Simulation summary

bismuth selenite (#14), at 300 K; DFT (r2SCAN); a-axis lattice thermal conductivity of a single 100 nm grain: 0.74 W m⁻¹ K⁻¹; b-axis lattice thermal conductivity of a single 100 nm grain: 1.0 W m⁻¹ K⁻¹; c-axis κ_ph within one 100 nm crystallite: 0.79 W m⁻¹ K⁻¹
CoNa3O3 (#2), at 300 K; r²SCAN+U; a-axis lattice thermal conductivity of a single 100 nm grain: 2.2 W m⁻¹ K⁻¹; b-axis lattice thermal conductivity of a single 100 nm grain: 2.6 W m⁻¹ K⁻¹; c-axis κ_ph within one 100 nm crystallite: 2.5 W m⁻¹ K⁻¹
Au2HgF8 (#124), at 300 K; DFT (r2SCAN); a-axis lattice thermal conductivity of a single 100 nm grain: 0.79 W m⁻¹ K⁻¹; b-axis lattice thermal conductivity of a single 100 nm grain: 0.79 W m⁻¹ K⁻¹; c-axis κ_ph within one 100 nm crystallite: 1.1 W m⁻¹ K⁻¹
NaGeO(AsO4) (C2/c), at 300 K; DFT (r2SCAN); a-axis lattice thermal conductivity of a single 100 nm grain: 4.1 W m⁻¹ K⁻¹; b-axis lattice thermal conductivity of a single 100 nm grain: 3.7 W m⁻¹ K⁻¹; c-axis κ_ph within one 100 nm crystallite: 4.8 W m⁻¹ K⁻¹
gadolinium oxyselenide (#164), at 300 K; DFT (r2SCAN); a-axis lattice thermal conductivity of a single 100 nm grain: 9.4 W m⁻¹ K⁻¹; b-axis lattice thermal conductivity of a single 100 nm grain: 9.4 W m⁻¹ K⁻¹; c-axis κ_ph within one 100 nm crystallite: 5.6 W m⁻¹ K⁻¹
RhMgCuF6 (#102), at 300 K; DFT (r2SCAN); a-axis lattice thermal conductivity of a single 100 nm grain: 2.6 W m⁻¹ K⁻¹; b-axis lattice thermal conductivity of a single 100 nm grain: 2.6 W m⁻¹ K⁻¹; c-axis κ_ph within one 100 nm crystallite: 2.4 W m⁻¹ K⁻¹
MnV3S8 (P63mc), at 300 K; DFT (r2SCAN); a-axis lattice thermal conductivity of a single 100 nm grain: 2.6 W m⁻¹ K⁻¹; b-axis lattice thermal conductivity of a single 100 nm grain: 2.6 W m⁻¹ K⁻¹; c-axis κ_ph within one 100 nm crystallite: 2.2 W m⁻¹ K⁻¹
gadolinium sesquichloride (#12), at 300 K; r²SCAN+rVV10; a-axis lattice thermal conductivity of a single 100 nm grain: 1.4 W m⁻¹ K⁻¹; b-axis lattice thermal conductivity of a single 100 nm grain: 3.9 W m⁻¹ K⁻¹; c-axis κ_ph within one 100 nm crystallite: 1.3 W m⁻¹ K⁻¹
Pr2SnS5 (Pbam), at 300 K; DFT (r2SCAN); a-axis lattice thermal conductivity of a single 100 nm grain: 1.2 W m⁻¹ K⁻¹; b-axis lattice thermal conductivity of a single 100 nm grain: 1.6 W m⁻¹ K⁻¹; c-axis κ_ph within one 100 nm crystallite: 2.7 W m⁻¹ K⁻¹
BaMgBiF (P4/nmm), at 600 K; r²SCAN+rVV10; a-axis lattice thermal conductivity of a single 100 nm grain: 1.6 W m⁻¹ K⁻¹; b-axis lattice thermal conductivity of a single 100 nm grain: 1.6 W m⁻¹ K⁻¹; c-axis κ_ph within one 100 nm crystallite: 1.1 W m⁻¹ K⁻¹
vanadium(V) oxide (#12), at 300 K; r²SCAN+rVV10; a-axis lattice thermal conductivity of a single 100 nm grain: 4.3 W m⁻¹ K⁻¹; b-axis lattice thermal conductivity of a single 100 nm grain: 8.1 W m⁻¹ K⁻¹; c-axis κ_ph within one 100 nm crystallite: 3.1 W m⁻¹ K⁻¹
SrNiS2O8 (#148), at 600 K; r²SCAN+U; a-axis lattice thermal conductivity of a single 100 nm grain: 1.5 W m⁻¹ K⁻¹; b-axis lattice thermal conductivity of a single 100 nm grain: 1.5 W m⁻¹ K⁻¹; c-axis κ_ph within one 100 nm crystallite: 1.0 W m⁻¹ K⁻¹
BeCN2 (#122), at 300 K; DFT (r2SCAN); a-axis lattice thermal conductivity of a single 100 nm grain: 12 W m⁻¹ K⁻¹; b-axis lattice thermal conductivity of a single 100 nm grain: 12 W m⁻¹ K⁻¹; c-axis κ_ph within one 100 nm crystallite: 23 W m⁻¹ K⁻¹
In2BiS4 (#126), at 300 K; r²SCAN+rVV10; a-axis lattice thermal conductivity of a single 100 nm grain: 1.3 W m⁻¹ K⁻¹; b-axis lattice thermal conductivity of a single 100 nm grain: 1.3 W m⁻¹ K⁻¹; c-axis κ_ph within one 100 nm crystallite: 2.1 W m⁻¹ K⁻¹
RbVS2O8 (#148), at 300 K; r²SCAN+U; a-axis lattice thermal conductivity of a single 100 nm grain: 2.5 W m⁻¹ K⁻¹; b-axis lattice thermal conductivity of a single 100 nm grain: 2.5 W m⁻¹ K⁻¹; c-axis κ_ph within one 100 nm crystallite: 0.76 W m⁻¹ K⁻¹
MgSr4Si2N6 (#70), at 600 K; DFT (r2SCAN); a-axis lattice thermal conductivity of a single 100 nm grain: 3.4 W m⁻¹ K⁻¹; b-axis lattice thermal conductivity of a single 100 nm grain: 1.4 W m⁻¹ K⁻¹; c-axis κ_ph within one 100 nm crystallite: 1.4 W m⁻¹ K⁻¹
Ca2MnO4 (I41/acd), at 300 K; r²SCAN+U; a-axis lattice thermal conductivity of a single 100 nm grain: 3.5 W m⁻¹ K⁻¹; b-axis lattice thermal conductivity of a single 100 nm grain: 3.5 W m⁻¹ K⁻¹; c-axis κ_ph within one 100 nm crystallite: 2.5 W m⁻¹ K⁻¹
molybdenum dinitride (#187), at 600 K; DFT (r2SCAN); a-axis lattice thermal conductivity of a single 100 nm grain: 35 W m⁻¹ K⁻¹; b-axis lattice thermal conductivity of a single 100 nm grain: 35 W m⁻¹ K⁻¹; c-axis κ_ph within one 100 nm crystallite: 32 W m⁻¹ K⁻¹
VYS3 (#62), at 300 K; DFT (r2SCAN); a-axis lattice thermal conductivity of a single 100 nm grain: 2.5 W m⁻¹ K⁻¹; b-axis lattice thermal conductivity of a single 100 nm grain: 2.1 W m⁻¹ K⁻¹; c-axis κ_ph within one 100 nm crystallite: 1.8 W m⁻¹ K⁻¹
HgCu2SiTe2Se2 (#42), at 300 K; r²SCAN+rVV10; a-axis lattice thermal conductivity of a single 100 nm grain: 0.87 W m⁻¹ K⁻¹; b-axis lattice thermal conductivity of a single 100 nm grain: 0.88 W m⁻¹ K⁻¹; c-axis κ_ph within one 100 nm crystallite: 0.55 W m⁻¹ K⁻¹
BaGaAlSe4 (P4/nbm), at 600 K; r²SCAN+rVV10; a-axis lattice thermal conductivity of a single 100 nm grain: 0.76 W m⁻¹ K⁻¹; b-axis lattice thermal conductivity of a single 100 nm grain: 0.76 W m⁻¹ K⁻¹; c-axis κ_ph within one 100 nm crystallite: 1.8 W m⁻¹ K⁻¹
Ba2Ca2As2O (I4/mmm), at 300 K; r²SCAN+rVV10; a-axis lattice thermal conductivity of a single 100 nm grain: 3.0 W m⁻¹ K⁻¹; b-axis lattice thermal conductivity of a single 100 nm grain: 3.0 W m⁻¹ K⁻¹; c-axis κ_ph within one 100 nm crystallite: 1.1 W m⁻¹ K⁻¹
low-temperature tetragonal NiPr2O4, at 300 K; r²SCAN+U; a-axis lattice thermal conductivity of a single 100 nm grain: 2.8 W m⁻¹ K⁻¹; b-axis lattice thermal conductivity of a single 100 nm grain: 2.8 W m⁻¹ K⁻¹; c-axis κ_ph within one 100 nm crystallite: 2.9 W m⁻¹ K⁻¹
Mg2Ge3O8 (#12), at 600 K; DFT (r2SCAN); a-axis lattice thermal conductivity of a single 100 nm grain: 4.1 W m⁻¹ K⁻¹; b-axis lattice thermal conductivity of a single 100 nm grain: 6.8 W m⁻¹ K⁻¹; c-axis κ_ph within one 100 nm crystallite: 7.5 W m⁻¹ K⁻¹
BiCu2O6P (#62), at 600 K; DFT (r2SCAN); a-axis lattice thermal conductivity of a single 100 nm grain: 0.77 W m⁻¹ K⁻¹; b-axis lattice thermal conductivity of a single 100 nm grain: 2.3 W m⁻¹ K⁻¹; c-axis κ_ph within one 100 nm crystallite: 1.1 W m⁻¹ K⁻¹
PbBAsO5 (P31), at 300 K; DFT (r2SCAN); a-axis lattice thermal conductivity of a single 100 nm grain: 0.61 W m⁻¹ K⁻¹; b-axis lattice thermal conductivity of a single 100 nm grain: 0.61 W m⁻¹ K⁻¹; c-axis κ_ph within one 100 nm crystallite: 2.1 W m⁻¹ K⁻¹
lead-tin yellow type I (Pb2SnO4) (#135), at 600 K; DFT (r2SCAN); a-axis lattice thermal conductivity of a single 100 nm grain: 1.0 W m⁻¹ K⁻¹; b-axis lattice thermal conductivity of a single 100 nm grain: 1.0 W m⁻¹ K⁻¹; c-axis κ_ph within one 100 nm crystallite: 2.0 W m⁻¹ K⁻¹
tetragonal zirconium oxysulfide (#129), at 300 K; DFT (r2SCAN); a-axis lattice thermal conductivity of a single 100 nm grain: 14 W m⁻¹ K⁻¹; b-axis lattice thermal conductivity of a single 100 nm grain: 14 W m⁻¹ K⁻¹; c-axis κ_ph within one 100 nm crystallite: 6.6 W m⁻¹ K⁻¹
MgZn2As2O8 (#14), at 600 K; DFT (r2SCAN); a-axis lattice thermal conductivity of a single 100 nm grain: 1.5 W m⁻¹ K⁻¹; b-axis lattice thermal conductivity of a single 100 nm grain: 1.1 W m⁻¹ K⁻¹; c-axis κ_ph within one 100 nm crystallite: 1.2 W m⁻¹ K⁻¹
germanium phosphide (#160), at 600 K; r²SCAN+rVV10; a-axis lattice thermal conductivity of a single 100 nm grain: 17 W m⁻¹ K⁻¹; b-axis lattice thermal conductivity of a single 100 nm grain: 17 W m⁻¹ K⁻¹; c-axis κ_ph within one 100 nm crystallite: 0.73 W m⁻¹ K⁻¹
Bi2LaLi3 (#164), at 600 K; DFT (r2SCAN); a-axis lattice thermal conductivity of a single 100 nm grain: 1.4 W m⁻¹ K⁻¹; b-axis lattice thermal conductivity of a single 100 nm grain: 1.4 W m⁻¹ K⁻¹; c-axis κ_ph within one 100 nm crystallite: 0.94 W m⁻¹ K⁻¹
double perovskite HoSr2SbO6, at 600 K; DFT (r2SCAN); a-axis lattice thermal conductivity of a single 100 nm grain: 1.7 W m⁻¹ K⁻¹; b-axis lattice thermal conductivity of a single 100 nm grain: 1.6 W m⁻¹ K⁻¹; c-axis κ_ph within one 100 nm crystallite: 1.7 W m⁻¹ K⁻¹